With r2SCAN, we obtain for Ga₃BN₄ [Cm] a switching barrier upper bound of 879 meV/atom, an ideal switching field upper bound of 273 MV/cm and a non-polar reference's energy above the crystal of 371 meV/atom.